Computed values

orthorhombic C1 Cu1 N2 in Cmcm by r²SCAN => effective mass of electrons in the layer plane 0.52 m0, conduction-band density-of-states effective mass 5.7 m0, effective conduction band density of states (300 K) 3.4e+20 cm⁻³, energy of the next same-spin conduction band above the lowest conduction band 0.00 eV, effective mass of a hole (m*h) 0.31 m0, effective hole mass in the layer plane 0.20 m0
monoclinic Cl2 F2 In2 V1 in C2/m by r²SCAN+U+rVV10 => effective mass of electrons in the layer plane 0.46 m0, conduction-band density-of-states effective mass 1.9 m0, effective conduction band density of states (300 K) 6.8e+19 cm⁻³, energy of the next same-spin conduction band above the lowest conduction band 0.55 eV, effective mass of a hole (m*h) 5.1 m0, effective hole mass in the layer plane 4.2 m0
monoclinic Pd1 Se2 Zr1 in P21/c by r²SCAN+rVV10 => effective mass of electrons in the layer plane 0.80 m0, conduction-band density-of-states effective mass 1.7 m0, effective conduction band density of states (300 K) 5.6e+19 cm⁻³, E_CB2 − E_CB1 0.35 eV, effective mass of a hole (m*h) 0.67 m0, effective hole mass in the layer plane 0.64 m0
Sn5O6 in P21/c by r²SCAN+rVV10 => effective mass of electrons in the layer plane 0.48 m0, conduction-band density-of-states effective mass 1.2 m0, effective conduction band density of states (300 K) 3.2e+19 cm⁻³, E_CB2 − E_CB1 0.06 eV, effective mass of a hole (m*h) 0.81 m0, effective hole mass in the layer plane 1.1 m0
monoclinic Br2 Pt1 Se2 in C2/m by r²SCAN+rVV10 => effective mass of electrons in the layer plane 1.2 m0, conduction-band density-of-states effective mass 5.9 m0, effective conduction band density of states (300 K) 3.6e+20 cm⁻³, E_CB2 − E_CB1 0.16 eV, effective mass of a hole (m*h) 0.73 m0, effective hole mass in the layer plane 0.50 m0
orthorhombic Mo1 O6 Po1 Zn1 in P21212 by r²SCAN+rVV10 => effective mass of electrons in the layer plane 1.1 m0, conduction-band density-of-states effective mass 2.7 m0, effective conduction band density of states (300 K) 1.1e+20 cm⁻³, E_CB2 − E_CB1 0.00 eV, effective mass of a hole (m*h) 3.2 m0, effective hole mass in the layer plane 3.2 m0
monoclinic Br2 Cd1 Cl2 Ga2 in C2/m by r²SCAN+rVV10 => effective mass of electrons in the layer plane 0.55 m0, conduction-band density-of-states effective mass 0.85 m0, effective conduction band density of states (300 K) 2e+19 cm⁻³, E_CB2 − E_CB1 1.08 eV, effective mass of a hole (m*h) 1.7 m0, effective hole mass in the layer plane 1.8 m0
OsBr2Cl6 in P21/c by r²SCAN+rVV10 => effective mass of electrons in the layer plane 3.9 m0, conduction-band density-of-states effective mass 5.8 m0, effective conduction band density of states (300 K) 3.5e+20 cm⁻³, energy of the next same-spin conduction band above the lowest conduction band 0.03 eV, effective mass of a hole (m*h) 1.4 m0, effective hole mass in the layer plane 0.95 m0
monoclinic Cd(H2PO4)2·2H2O in P21/c by r²SCAN+rVV10 => effective mass of electrons in the layer plane 0.51 m0, conduction-band density-of-states effective mass 0.53 m0, effective conduction band density of states (300 K) 9.6e+18 cm⁻³, E_CB2 − E_CB1 1.35 eV, effective mass of a hole (m*h) 7.4 m0, effective hole mass in the layer plane 5.2 m0
monoclinic Al1 Cl4 H1 in C2/c by r²SCAN+rVV10 => effective mass of electrons in the layer plane 1.4 m0, conduction-band density-of-states effective mass 2.4 m0, effective conduction band density of states (300 K) 9.3e+19 cm⁻³, E_CB2 − E_CB1 0.14 eV, effective mass of a hole (m*h) 4.5 m0, effective hole mass in the layer plane 3.2 m0
Ga2S3 in C2/m by r²SCAN+rVV10 => effective mass of electrons in the layer plane 0.26 m0, conduction-band density-of-states effective mass 0.30 m0, effective conduction band density of states (300 K) 4.2e+18 cm⁻³, E_CB2 − E_CB1 0.39 eV, effective mass of a hole (m*h) 1.2 m0, effective hole mass in the layer plane 0.86 m0
monoclinic I4 K1 La1 in P2/m by r²SCAN+rVV10 => effective mass of electrons in the layer plane 2.3 m0, conduction-band density-of-states effective mass 2.7 m0, effective conduction band density of states (300 K) 1.1e+20 cm⁻³, E_CB2 − E_CB1 0.22 eV, effective mass of a hole (m*h) 1.5 m0, effective hole mass in the layer plane 2.9 m0
C4H8CaO10P2 in P2/c by r²SCAN+rVV10 => effective mass of electrons in the layer plane 16 m0, conduction-band density-of-states effective mass 11 m0, effective conduction band density of states (300 K) 9.3e+20 cm⁻³, E_CB2 − E_CB1 0.00 eV, effective mass of a hole (m*h) 32 m0, hole DOS effective mass 23 m0
orthorhombic SiP2 in Pbam by r²SCAN+rVV10 => effective mass of electrons in the layer plane 0.26 m0, conduction-band density-of-states effective mass 1.1 m0, effective conduction band density of states (300 K) 3e+19 cm⁻³, E_CB2 − E_CB1 0.00 eV, effective mass of a hole (m*h) 0.98 m0, effective hole mass in the layer plane 0.92 m0
C2H8NNaO6P2 in P-1 by r²SCAN+rVV10 => effective mass of electrons in the layer plane 0.78 m0, conduction-band density-of-states effective mass 0.81 m0, effective conduction band density of states (300 K) 1.8e+19 cm⁻³, E_CB2 − E_CB1 0.96 eV, effective mass of a hole (m*h) 3.3 m0, effective hole mass in the layer plane 2.5 m0
monoclinic Ge1 Pt1 S4 in P2/m by r²SCAN+rVV10 => effective mass of electrons in the layer plane 0.57 m0, conduction-band density-of-states effective mass 1.6 m0, effective conduction band density of states (300 K) 5.2e+19 cm⁻³, E_CB2 − E_CB1 0.85 eV, effective mass of a hole (m*h) 0.96 m0, effective hole mass in the layer plane 2.2 m0